TlV2O6 (C2/m) by DFT (r2SCAN) → formation energy relative to the convex hull 72 meV atom⁻¹, cohesive energy Ec 5.25 eV/atom, total DOS at the Fermi energy 0.38 per eV per atom, Sommerfeld parameter γ from the bare DOS at EF 8.10 mJ/(mol K²), density 5.12 g/cm3, energy of formation including the spin-orbit interaction -2.071 eV/atom
monoclinic AgCoSe₄ (P2/m, #10) by DFT (r2SCAN) → formation energy relative to the convex hull 49 meV atom⁻¹, cohesive energy Ec 3.11 eV/atom, total DOS at the Fermi energy 0.20 per eV per atom, Sommerfeld parameter γ from the bare DOS at EF 2.88 mJ/(mol K²), density 6.45 g/cm3
Hf6As2S (C2/m) by DFT (r2SCAN) → formation energy relative to the convex hull 66 meV atom⁻¹, cohesive energy Ec 6.14 eV/atom, total DOS at the Fermi energy 0.63 per eV per atom, Sommerfeld parameter γ from the bare DOS at EF 13.32 mJ/(mol K²), density 12.01 g/cm3, energy of formation including the spin-orbit interaction -0.933 eV/atom
orthorhombic RhIn₂Sn (Cmcm, #63) by DFT (r2SCAN) → formation energy relative to the convex hull 118 meV atom⁻¹, cohesive energy Ec 3.64 eV/atom, total DOS at the Fermi energy 0.33 per eV per atom, Sommerfeld parameter γ from the bare DOS at EF 3.16 mJ/(mol K²), density 8.91 g/cm3, energy of formation including the spin-orbit interaction -0.266 eV/atom
tetragonal Ag₂ZnVTe₄ (I4̄, #82) by PBEsol+DMFT → Sommerfeld coefficient γ 37.840 mJ/(mol K²)
tetragonal Sr₂Pt₃AgZn₄ (P4̄m2, #115) by DFT (r2SCAN) → formation energy relative to the convex hull 8 meV atom⁻¹, cohesive energy Ec 3.58 eV/atom, total DOS at the Fermi energy 0.34 per eV per atom, Sommerfeld parameter γ from the bare DOS at EF 8.0 mJ/(mol K²), density 9.44 g/cm3, energy of formation including the spin-orbit interaction -0.616 eV/atom
monoclinic KV₂Br₆ (C2/m, #12) by r2SCAN+U+rVV10 → formation energy relative to the convex hull 25 meV atom⁻¹, total DOS at the Fermi energy 0.41 per eV per atom, Sommerfeld parameter γ from the bare DOS at EF 8.73 mJ/(mol K²), density 3.76 g/cm3
amorphous As₁₄Sb₂₂Se₆₄ (at.%) by r2SCAN+rVV10 (remark: a learned potential made the glass) → S_vib(300 K) 5.29 k_B per atom, zero-point vibrational energy 23.3 meV atom⁻¹
Y4PdAu2Zn (R-3m), +2% uniaxial strain along [11-20], other dimensions held by PBEsol+DMFT → Sommerfeld coefficient γ 9.864 mJ/(mol K²)
rhombohedral Hf₃ZrFe₈ (R3m, #160) by PBEsol+DMFT → Sommerfeld coefficient γ 135.6 mJ/(mol K²)
cubic Y₂MnS₄ (Fd3̄m, #227) by DFT (r2SCAN) → 50 K vibrational entropy 18.9 J/(mol K), 100 K vibrational entropy 64.4 J/(mol K), 200 K vibrational entropy 150.5 J/(mol K), 298 K vibrational entropy 212.1 J/(mol K), 600 K vibrational entropy 328.3 J/(mol K), 1000 K vibrational entropy 416.5 J/(mol K)
amorphous (ZnO)₀.₄₇₁(Ga₂O₃)₀.₂₁₆(WO₃)₀.₂₂₂(In₂O₃)₀.₀₉₂ by r2SCAN+rVV10 (remark: a learned potential made the glass) → S_vib(300 K) 2.65 k_B per atom, zero-point vibrational energy 66.8 meV atom⁻¹
MoRuRhPt (Pmmm) by DFT (r2SCAN) → formation energy relative to the convex hull 77 meV atom⁻¹, cohesive energy Ec 5.94 eV/atom, total DOS at the Fermi energy 0.90 per eV per atom, Sommerfeld parameter γ from the bare DOS at EF 8.52 mJ/(mol K²), density 14.31 g/cm3, energy of formation including the spin-orbit interaction -0.182 eV/atom
cubic WAl (Fd3̄m, #227) by PET-OMAD-S (machine-learned potential) → min. optical phonon freq. at Γ (imag. as negative) 153.2 cm^-1, average linear thermal expansion coefficient at 300 K 8.141 ×10⁻⁶ K⁻¹, average Grüneisen parameter at 300 K 1.945, isobaric heat capacity at 300 K 46.00 J/(mol K), entropy at 298.15 K 59.04 J/(mol K)
Sr3Zn2Ga4 (C2/m) by DFT (r2SCAN) → formation energy relative to the convex hull 15 meV atom⁻¹, cohesive energy Ec 2.66 eV/atom, total DOS at the Fermi energy 0.60 per eV per atom, Sommerfeld parameter γ from the bare DOS at EF 12.69 mJ/(mol K²), density 4.86 g/cm3
amorphous (ZrO₂)₀.₇₈(Y₂O₃)₀.₂₂ by r2SCAN+rVV10 (remark: a learned potential made the glass) → S_vib(300 K) 2.36 k_B per atom, zero-point vibrational energy 65.1 meV atom⁻¹